Simulation summary

Crystal, Space group, System, Functional, Result
Y3CuS, Pnma, -, r2SCAN, interband ε2 at 0.5 eV 48; interband ε2 at 0.75 eV 38; interband ε2 at 1 eV 36; interband ε2 at 1.25 eV 23; interband ε2 at 1.5 eV 20; interband ε2 at 2 eV 11
Sr2MgPt3Zn4, P-4m2, -, r2SCAN, C11 105 GPa; C12 56.7 GPa; C13 76.7 GPa; C33 114 GPa; C44 30.0 GPa; C66 26.7 GPa
magnesium mercury selenide Mg3Hg2Se5, I-4m2, -, GW (G0W0 from r2SCAN), calculated band gap 1.71 eV
sodium vanadium iodide Na6VI8, Fm-3m, -, r2SCAN+U+rVV10, abs(m_spin) on V (SOC) 2.73 μ_B
C15H20O4S, P-1, -, r2SCAN+rVV10, electron band mass 12.00 m₀
zinc beryllium oxide ZnBeO2, I-42d, -, r2SCAN, Vzz at the Zn nucleus 4.35 ×10²¹ V/m²; ηQ(Zn) 0.00; absolute value of eQV_zz/h at the zinc nucleus 12.8 MHz; highest Zn NQR frequency 3.85 MHz; Vzz at the Be nucleus -0.06 ×10²¹ V/m²; ηQ(Be) 0.00
zinc tantalum oxide Zn3Ta2O8, C2/c, at 300 K, r2SCAN, κL 5.6 W/mK; kL (no isotope scattering) 5.6 W/mK; lattice thermal conductivity at a grain size of 100 nm 3.0 W/mK; lattice heat diffusivity 2.2 mm²/s; isochoric volumetric heat capacity 2.59 MJ/(m³ K); heat-capacity-weighted phonon–phonon linewidth in per cent of frequency 2.1
barium copper scandium sulfide BaCuScS3, Cmcm, -, r2SCAN, magnetic moment 0.00 μB/atom
cesium bismuth vanadium oxide Cs3Bi2V3O12, R3c, -, r2SCAN, mass per unit volume 4.61 g cm⁻³; energy relative to competing phases 28 meV atom⁻¹; cohesive energy of the solid 4.96 eV atom⁻¹
RbLi2BrCl2, Immm, -, HSE06, unit-cell edge length a 4.236 Å; b lattice parameter 5.404 Å; c-axis lattice parameter 13.02 Å; mass per unit volume 2.787 g cm⁻³; average nearest-neighbor distance ⟨dNN⟩ 2.613 Å; d_min(Rb–first shell) 3.433 Å
Ba2Pd2Al3 intermetallic, C2/m, -, r2SCAN, unscreened Drude plasma energy 3.65 eV; lowest principal unscreened plasma frequency 2.66 eV; energy of the lowest plasmon mode 10.48 eV; quasi-static Q_LSPR (−ε1/ε2) at 633 nm 0.28; solar absorptivity of the opaque material 44 %; visible transmittance T_vis at a film thickness of 10 nm 37 %
Ba2Cu2Se2S, C2/m, -, HSE06, calculated direct band gap 2.00 eV; calculated band-gap energy (incl. SOC) 1.94 eV